Computed values

Experimentally, unstrained AlN (P63mc) has a band gap of 6.1 eV. 2H-AlN ((0001)-plane biaxial strain: +1%, cell clamped out of plane) was studied in HSE06@PBE, where its computed band gap equals 5.28 eV.